We ran r²SCAN+rVV10 on boron nitride in P-6m2 (at 300 K) and found that its a-axis lattice thermal conductivity is 320 W/(m K), its b-direction phonon thermal conductivity kph is 320 W/(m K) and its lattice part of the thermal conductivity along c is 6.2 W/(m K). Experiment gives BN (h-BN, P63/mmc) a thermal conductivity of 602 W/(m K) (in the basal plane, 298 K, trilayer, uncertainty 247). Experiment gives BN (hexagonal (α-BN), P63/mmc) a thermal conductivity of 2.9 W/(m K) (along c).

When a (10-10)-oriented surface of PrPdSn in P-62m (outermost layer half a plane of PrPdSn, subsurface Sn) is calculated with r2SCAN, the mean tensile surface stress (τ11 + τ22)/2 is 1.1 N/m.

We ran r²SCAN+rVV10 with HSE06 band edges on Fm-3m MgO(100) on Fm-3m BaF2(110) and found that its valence band step from BaF2 to MgO is 3.58 eV and its conduction band step from BaF2 to MgO is 1.44 eV.

We ran LDA on TlNiS in I41/a and found that its net magnetic moment μ is 0.0 Bohr magnetons per atom.

We ran r²SCAN+rVV10 on lead bismuth oxybromide in I4mm and found that its D_calc is 8.65 g cm⁻³, its E_compound − E_competing phases is 12 meV atom⁻¹ and its cohesive energy per atom is 3.91 eV/atom.

We ran r2SCAN on ThMgHg in P-62m and found that its mean atomic volume is 26 Å³/atom.

We ran r2SCAN on Y7In in Fm-3m and found that its C11 is 61.2 GPa, its C12 is 33.4 GPa and its C44 is 37.2 GPa.

We ran full matrix elements in PBEsol, on HSE06's bands on Mg2CdTe3 in Cc and found that its μh from full matrix elements is 43 cm²/Vs.